DFT results

HSE06 gives monoclinic Tl$_3$PmHo$_2$Se$_6$ in C2/m (remark: 4f levels left out) a calculated minimum direct band gap of 2.14 eV, a calculated band gap with SOC of 1.67 eV and a calculated direct band gap with SOC of 1.96 eV.